DFT results

At the r2SCAN level, icosahedral boron arsenide (B₆As) shows a phonon-induced slope of Eg(T) at 300 K without thermal expansion of -0.22 meV/K, a constant-volume zero-point band-gap renormalisation of -153 meV and a phonon-induced band gap shift at 300 K (fixed lattice, including zero-point motion) of -182 meV.
According to r2SCAN, YAB (YAB) [R32] has an implicit (volume expansion) part of the temperature derivative of the energy gap at 300 K of -0.03 meV/K, a lattice expansion contribution to the zero-point renormalization of the band gap of -30 meV and a thermal expansion (TE) correction to the static-lattice bandgap at 300 K of -32 meV.
According to r2SCAN, zinc-blende cadmium selenide [F4̄3m] has a temperature coefficient of the band gap at 300 K of -0.37 meV/K, a ΔEg(ZPR) of -56 meV, an Eg(300 K) − Eg(static lattice) of -142 meV, an Eg(300 K) − Eg(0 K) of -86 meV and an average high-frequency dielectric constant ε∞ of 6.50. In experiments on CdSe (phase not stated), the electronic permittivity is 6.2 (optical frequency).
According to r2SCAN, praseodymium orthovanadate [I4₁/amd] (remark: 4f levels left out) has a phonon-induced slope of Eg(T) at 300 K without thermal expansion of -0.64 meV/K, a constant-volume zero-point band-gap renormalisation of -465 meV and a phonon-induced band gap shift at 300 K (fixed lattice, including zero-point motion) of -577 meV.
According to r2SCAN, ordered In₀.₅Al₀.₅N [Pna2₁] has a temperature coefficient of the band gap at 300 K of -0.39 meV/K, a ΔEg(ZPR) of -243 meV, an Eg(300 K) − Eg(static lattice) of -304 meV, an Eg(300 K) − Eg(0 K) of -61 meV and an average high-frequency dielectric constant ε∞ of 5.50.
At the r2SCAN level, calcium tantalum oxynitride [Pmc2₁] shows an implicit (volume expansion) part of the temperature derivative of the energy gap at 300 K of 0.07 meV/K, a lattice expansion contribution to the zero-point renormalization of the band gap of 18 meV and a thermal expansion (TE) correction to the static-lattice bandgap at 300 K of 30 meV.
At the r2SCAN level, 2H-molybdenum diselenide shows a phonon-induced slope of Eg(T) at 300 K without thermal expansion of -0.17 meV/K, a constant-volume zero-point band-gap renormalisation of -30 meV and a phonon-induced band gap shift at 300 K (fixed lattice, including zero-point motion) of -63 meV.
According to r2SCAN, AgIn₃P₂Se₂ [P4̄m2] has a temperature coefficient of the band gap at 300 K of -0.02 meV/K, a ΔEg(ZPR) of -45 meV, an Eg(300 K) − Eg(static lattice) of -30 meV, an Eg(300 K) − Eg(0 K) of 15 meV and an average high-frequency dielectric constant ε∞ of 9.10.
At the r2SCAN level, Ga4As3P [P-43m] shows a phonon-induced slope of Eg(T) at 300 K without thermal expansion of -0.27 meV/K, a constant-volume zero-point band-gap renormalisation of -41 meV and a phonon-induced band gap shift at 300 K (fixed lattice, including zero-point motion) of -99 meV.